CaCo2P2 in P-3m1
functional: r²SCAN
DOS at the Fermi level: 0.68 per eV per atom

MgCrMn2B4 in Pmmm
functional: HSE06
volume per atom: 9 Å³/atom

BaSb2Se4 in P2_1/c, tellurium substituting for antimony, 4e (0.01, 0.51, 0.36)
functional: DD-RSH-CAM
(+/-) charge transition level above the VBM: 1.00 eV
(+/-) charge transition level below the CBM: 0.73 eV

CaPtGe2 in Cmcm
functional: r²SCAN
ε′(633 nm): 0.38
ε″(633 nm): 16

ZrIrCo in Imma, biaxial ε∥ = -1%, (010) plane
functional: PBEsol
volume per atom: 15 Å³/atom

InSnP14 in Pnma
functional: r²SCAN
DOS at the Fermi level: 0.34 per eV per atom

TiAuIn in F-43m
functional: MS0
volume per atom: 20 Å³/atom

β-GeS2 in P2_1/c
functional: r2SCAN-L
calculated energy band gap: 2.5 eV
experiment: GeS2 (amorphous): optical gap = 3.07 eV

Ni2In-type MnCoGe, biaxial ε∥ = +2.4%, (10-10) plane
functional: PBEsol
volume per atom: 12 Å³/atom

C11b MoSi2(1 0 1) surface
functional: r2SCAN+rVV10
surface energy: 2.6 J/m^2

La3RhAu2 in C2/m
functional: r²SCAN
number of 5d electrons per gold atom in filled states: 9.6
Au 5d-band center vs. EF (occupied states): -5.13 eV

melilite-type Ba2ZnGe2OS6
functional: r²SCAN
√⟨u_c²⟩ of O at 298 K: 0.107 Å
square root of the mean-square displacement (MSD) of O along an axis normal to c at 298 K: 0.119 Å
√⟨u_c²⟩ of S at 298 K: 0.103 Å
square root of the mean-square displacement (MSD) of S along an axis normal to c at 298 K: 0.115 Å

Sc3PdGa2 in P4/mmm
functional: r²SCAN
volume per atom: 18 Å³/atom

AuZn6Ga12 in R-3
functional: r²SCAN
mean Au Bader volume: 24.9 Å^3
mean Zn Bader volume: 15.8 Å^3
mean Ga Bader volume: 18.0 Å^3

NiRhO2 in R-3m
functional: r2SCAN+U
bulk elastic modulus: 174 GPa

K3Ba2US6 in C2/m
functional: r2SCAN+rVV10
maximum spin moment within an atomic sphere: 1.21 μB

Sr2Sn3O8 in C2/m, (110) surface, 11.1 Å film
functional: PBEsol
surface electron affinity χ: 3.5 eV

NbNi2Al5 in I4/mmm
functional: r²SCAN
electronic density of states near the Fermi level (within about 0.2 eV): 0.269 states/eV per atom
Hill-averaged shear modulus GH: 97.26 GPa
Young's modulus (Voigt–Reuss–Hill average): 239.6 GPa
elastic constant C11: 276.2 GPa
elastic constant C12: 69.63 GPa
elastic constant C13: 100.3 GPa

MgV6O15 in P1
functional: r2SCAN+U
single-crystal elastic constant C24: -8.6 GPa
single-crystal elastic constant C25: 3.4 GPa
single-crystal elastic constant C26: 5.4 GPa
single-crystal elastic constant C34: -11.5 GPa
single-crystal elastic constant C35: 6.4 GPa
single-crystal elastic constant C36: -2.5 GPa

Nb2WFe5B2 in P4/mbm
functional: r²SCAN
mean Nb Bader volume: 12.7 Å^3
mean W Bader volume: 15.3 Å^3
mean Fe Bader volume: 11.2 Å^3
mean B Bader volume: 8.5 Å^3

Cd2Zn3Se5 in I-4m2, biaxial ε∥ = +1.2%, (001) plane
functional: r²SCAN
volume per atom: 25 Å³/atom

ScNbRu2 in P4/mmm
functional: r²SCAN
Sc 3d projected DOS at the Fermi level (states/eV per Sc atom): 0.14
Nb 4d projected DOS at the Fermi level (states/eV per Nb atom): 0.34
Ru 4d projected DOS at the Fermi level (states/eV per Ru atom): 0.16

La2PtSi in P21/m
functional: r²SCAN
ε2^inter(0.5 eV): 48
ε2^inter(0.75 eV): 38
ε2^inter(1 eV): 29
ε2^inter(1.25 eV): 21
ε2^inter(1.5 eV): 20
ε2^inter(2 eV): 15

Mg3Rh2Zn4 in C2/m
functional: r²SCAN
number of 4d electrons per rhodium atom in filled states: 8.9
Rh 4d-band center vs. EF (occupied states): -2.24 eV
number of 3d electrons per zinc atom in filled states: 10
Zn 3d-band center vs. EF (occupied states): -7.47 eV

MnIrGe2 in C2/m
functional: r²SCAN
DOS at the Fermi level: 0.39 per eV per atom

BaZnPb in P6_3/mmc, holes
functional: r2SCAN + spin-orbit coupling
remark: The undoped crystal's own electrons and holes change the coefficient by 10 μV/K or more up to 10²⁰ per cm³ at 300 K, up to 10²⁰ at 600 K and up to 10²¹ at 900 K, and the second set's often at heavier doping and lower temperature too. Those values, of which some even have their sign reversed, hang on the overlap, and on giving electrons and holes the same relaxation time. r2SCAN can close a real gap
thermopower S with 1e+18 carriers/cm³ at 300 K: -30 μV/K
thermopower S with 1e+19 carriers/cm³ at 300 K: -30 μV/K
thermopower S with 1e+20 carriers/cm³ at 300 K: -27 μV/K
thermopower S with 1e+21 carriers/cm³ at 300 K: 20 μV/K

BiVO4 in Pbcn, nitrogen substituting for oxygen, Wyckoff position 8d at (0.15, 0.31, 0.04)
functional: r2SCAN with HSE06 band edges
luminescence band width at 300 K for capture of an electron by the defect with charge 0: 0.68 eV

AuSn(10-10)/InGaAs2(112) [zincblende (110)]
functional: r2SCAN+rVV10
minimum distance across the interface d_min: 2.55 Å
interfacial dipole energy: -0.23 eV

anduoite (RuAs2)
functional: r²SCAN
vibrational free energy F_vib at T = 50 K: 39 meV/atom
vibrational free energy F_vib at T = 100 K: 37 meV/atom
vibrational free energy F_vib at T = 200 K: 24 meV/atom
vibrational free energy F_vib at T = 298 K: 0.0 meV/atom
vibrational free energy F_vib at T = 600 K: -113 meV/atom
vibrational free energy F_vib at T = 1000 K: -323 meV/atom

KRhS2 in R-3m
functional: PBEsol
remark: doubtful
direction-averaged optical dielectric constant: 10.30
average lattice thermal conductivity at 300 K: 11.91 W m⁻¹ K⁻¹
phonon thermal conductivity perpendicular to the c-axis at 300 K: 15.72 W m⁻¹ K⁻¹
κL along the c axis at 300 K: 4.281 W m⁻¹ K⁻¹
average κL at 300 K (isotopically pure): 12.09 W m⁻¹ K⁻¹
static refractive index n(0) averaged over directions: 3.209

Cd2PdCl6 in C2/c
functional: r2SCAN+rVV10
zz component of the Cd electric-field-gradient tensor in its principal axis system: 10.0 ×10²¹ V/m²
η of the EFG at Cd: 0.82

NH3BH3 in Cmc2_1
functional: r2SCAN+rVV10 shifted to the HSE06 gap
lowest photon energy with direct absorption coefficient α_dir ≥ 1 μm⁻¹: 7.76 eV
calculated onset energy in excess of the band gap Eg: 0.34 eV
lowest photon energy with direct absorption coefficient α_dir ≥ 10 μm⁻¹: 8.29 eV
direct optical absorption coefficient α at λ = 589 nm: 0.00 per μm
photovoltaic efficiency limit of a 0.5 μm film from direct optical transitions: 0.0 %